{"compound": "cubic Co₂AgSe₄", "space_group": "Fd3̄m", "method": "DFT (r2SCAN)", "volume per atom [Å^3/atom]": 19}